First-principles data

[DFT-r2SCAN] Na6Po2O [No. 164]: energy above the ground-state hull = 13 meV/atom, cohesive energy per atom = 2.60 eV per atom, density ρ = 4.28 g/cm^3, formation energy per atom including spin-orbit coupling = -1.040 eV per atom
[r2SCAN+rVV10] C2H8CaN8O6 [No. 15]: energy above the ground-state hull = 331 meV/atom, cohesive energy per atom = 4.30 eV per atom, density ρ = 2.02 g/cm^3
[r2SCAN+U] AcMnGeO5 [C2/c]: energy above the ground-state hull = 0.0 meV/atom, density ρ = 6.78 g/cm^3, formation energy per atom including spin-orbit coupling = -2.642 eV per atom
[r2SCAN+rVV10] SnGe2S6 [C2/c]: energy above the ground-state hull = 66 meV/atom, cohesive energy per atom = 3.71 eV per atom, density ρ = 3.46 g/cm^3, formation energy per atom including spin-orbit coupling = -0.372 eV per atom
[r2SCAN+rVV10] NaTl2F3 [No. 71]: energy above the ground-state hull = 62 meV/atom, cohesive energy per atom = 3.61 eV per atom, density ρ = 7.67 g/cm^3, formation energy per atom including spin-orbit coupling = -2.133 eV per atom
[r2SCAN+rVV10] W2MoTe2S4 [No. 187]: energy above the ground-state hull = 87 meV/atom, cohesive energy per atom = 5.08 eV per atom, density ρ = 7.46 g/cm^3, formation energy per atom including spin-orbit coupling = -0.606 eV per atom
[DFT-r2SCAN] Na2NpPuN4 [No. 10]: energy above the ground-state hull = 0.0 meV/atom, cohesive energy per atom = 4.69 eV per atom, density ρ = 8.21 g/cm^3, formation energy per atom including spin-orbit coupling = -1.134 eV per atom
[DFT-r2SCAN] CaZn2N2 [P-3m1]: energy above the ground-state hull = 0.0 meV/atom, cohesive energy per atom = 3.47 eV per atom, density ρ = 5.39 g/cm^3
[r2SCAN+rVV10] SmHoBr3 [No. 12] (remark: 4f levels left out): energy above the ground-state hull = 0.0 meV/atom, density ρ = 6.16 g/cm^3
[DFT-r2SCAN] SrScF5 [No. 71]: energy above the ground-state hull = 61 meV/atom, cohesive energy per atom = 5.67 eV per atom, density ρ = 3.09 g/cm^3
[r2SCAN+rVV10] Rb4Ce3NpTe8 [No. 166]: energy above the ground-state hull = 0.0 meV/atom, cohesive energy per atom = 4.19 eV per atom, density ρ = 5.31 g/cm^3, formation energy per atom including spin-orbit coupling = -1.586 eV per atom
[DFT-r2SCAN] TaNbO5 [P21/c]: energy above the ground-state hull = 89 meV/atom, cohesive energy per atom = 6.99 eV per atom, density ρ = 4.75 g/cm^3, formation energy per atom including spin-orbit coupling = -2.900 eV per atom
[r2SCAN+U] LuV2O6 [No. 2]: energy above the ground-state hull = 65 meV/atom, density ρ = 5.89 g/cm^3
[r2SCAN+U] NaMgCrCl6 [No. 163]: energy above the ground-state hull = 0.0 meV/atom, density ρ = 2.50 g/cm^3
[r2SCAN+rVV10] SrAgBr2Cl [P21/m]: energy above the ground-state hull = 85 meV/atom, cohesive energy per atom = 3.60 eV per atom, density ρ = 4.56 g/cm^3
[DFT-r2SCAN] Sr8Rh2P [No. 12]: energy above the ground-state hull = 88 meV/atom, cohesive energy per atom = 2.94 eV per atom, density ρ = 3.55 g/cm^3
[DFT-r2SCAN] Na3Ag3HgCl8 [No. 166]: energy above the ground-state hull = 11 meV/atom, cohesive energy per atom = 2.76 eV per atom, density ρ = 4.18 g/cm^3, formation energy per atom including spin-orbit coupling = -1.240 eV per atom
[DFT-r2SCAN] YCuF5 [No. 15]: energy above the ground-state hull = 61 meV/atom, cohesive energy per atom = 5.06 eV per atom, density ρ = 4.07 g/cm^3
[DFT-r2SCAN] BaB2C2 [No. 140]: energy above the ground-state hull = 29 meV/atom, cohesive energy per atom = 6.23 eV per atom, density ρ = 4.57 g/cm^3
[r2SCAN+rVV10] rhombohedral boron monosulfide: energy above the ground-state hull = 0.0 meV/atom, cohesive energy per atom = 5.18 eV per atom, density ρ = 2.59 g/cm^3
[r2SCAN+rVV10] C11H10CuN4O5 [No. 2]: energy above the ground-state hull = 182 meV/atom, cohesive energy per atom = 5.07 eV per atom, density ρ = 1.99 g/cm^3
[r2SCAN+rVV10] Pd2Se3 [No. 59]: energy above the ground-state hull = 35 meV/atom, cohesive energy per atom = 3.71 eV per atom, density ρ = 6.31 g/cm^3
[DFT-r2SCAN] Ag6BrF7 [No. 146]: energy above the ground-state hull = 43 meV/atom, cohesive energy per atom = 2.86 eV per atom, density ρ = 6.42 g/cm^3
[r2SCAN+rVV10] Ba2ZnAs2 [Ibam]: energy above the ground-state hull = 0.0 meV/atom, cohesive energy per atom = 3.62 eV per atom, density ρ = 5.39 g/cm^3